We ran r2SCAN+rVV10 on C16H10AgF6N4O2Sb [No. 2] and found that its calculated band-gap energy is 2.91 eV.